Simulation summary

We ran HSE on MgB4 (space group Pnma) and found that its computed least direct gap is 1.10 eV.